{"formula": "CaCuF6", "sg": "R-3", "xc": "DFT (PBEsol)", "remark": "doubtful: the average over energy may be far from the value at the Fermi level itself, and can even change the other way", "DOS near EF (about ±0.2 eV) [states/eV per atom]": 0.661}
{"formula": "C5H11N13O7", "sg": "P-1", "xc": "hybrid DFT (HSE06)", "calculated bandgap [eV]": 3.53}